Simulation summary

Formula  Symmetry  System  Theory  Remark  Result  experimental value
NbI5 (niobium pentaiodide)  P-1  -  r²SCAN+D3  -  enthalpy of formation -0.5 eV per atom  NbI5 (phase not stated): formation enthalpy = -268.6 kJ/mol (298 K)
CaMg8Al4  C2/m  neutral calcium self-interstitial, 26-atom cell  LDA  -  electronic DOS in a window of about ±0.4 eV centered on the Fermi energy 0.418 states/eV per atom  -
PdAg  P-6m2  -  r²SCAN  -  mean atomic volume 16 A^3/atom  -
CaYNi  Cmcm  -  r²SCAN  -  ωp 3.21 eV; r.m.s. Fermi speed 3.87 ×10⁵ m/s; ρλ 19.6 ×10⁻¹⁶ Ω m²; min. plasma freq. 2.64 eV; highest plasma frequency ωp in any direction 3.67 eV; best-axis ρλ 16.6 ×10⁻¹⁶ Ω m²  -
K3La2CeS6  C2/m  -  r²SCAN+rVV10  -  site-resolved magnetic moment (Ce) 0.99 μ_B  -
HfZr4Zn3  P4/mmm  -  r²SCAN  -  average Bader charge of Hf 0.02 e; average Bader charge of Zr 0.83 e; average Bader charge of Zn -1.12 e  -
(1 0 0) Mg3Au2Sn surface  P4/mmm  outermost layer half a layer of Au2Sn, subsurface 3 Mg  r²SCAN  -  workfunction 4.3 eV  -
Y3NiZn  Fmmm  -  r²SCAN  -  lightness in the CIE L*a*b* color space 78; a* coordinate in CIELAB color space 2; CIELAB b* 5; chroma C* 5  -
C6H6N2S  P21/c  -  r²SCAN+rVV10  -  C 2p PDOS per atom integrated over occupied states 2.7; occupied C 2p band center relative to the valence band maximum -5.38 eV; H 1s PDOS per atom integrated over occupied states 0.6; occupied H 1s band center relative to the valence band maximum -6.66 eV; N 2p PDOS per atom integrated over occupied states 3.8; occupied N 2p band center relative to the valence band maximum -5.07 eV  -
Pd4Pt3Ag  C2/m  -  r²SCAN  -  D(EF) 1.28 per eV per atom  -
Lu2O2(O2)  C2/m  missing oxygen atom, site 4i at 0.4 0 0.55  DD-RSH-CAM  -  charge-state transition level (0/-) referenced to the VBM 4.06 eV; charge-state transition level (0/-) under the CBM 3.48 eV; charge-state transition level (-/2-) referenced to the VBM 4.36 eV; charge-state transition level (-/2-) under the CBM 3.17 eV; charge-state transition level (2-/3-) referenced to the VBM 4.48 eV; charge-state transition level (2-/3-) under the CBM 3.06 eV  -
AlN (10-10) (P63mc) with a V3Sn (100) (Pm-3n) overlayer  -  -  r²SCAN+rVV10 with HSE06 band edges  this method failed a lab check: a barrier's change between two metals on one substrate  Ec − EF at the interface 2.13 eV; EF − Ev at the interface 3.52 eV  -
WCo5Pt6  Cmmm  -  PBEsol+DMFT  -  largest lasting magnetic moment of any d shell in the paramagnetic regime 1.675 μ_B; maximum instantaneous local moment of a d shell 1.908 μ_B  -
MgSc3Au2  P4/mmm  neutral gold-on-scandium antisite defect (14-fold site), 54-atom cell  vdW-DF-C09  -  electronic DOS in a window of about ±0.4 eV centered on the Fermi energy 0.835 states/eV per atom  -
La3CoBi  I4/mcm  (100) surface, 3.7 Å film  HSE06  doubtful: it includes the strain energy of another functional's geometry  specific surface energy 0.8 J/m²  -
Rb3GaSb2  Ibam  -  r²SCAN+rVV10  -  bulk modulus K 15 GPa  -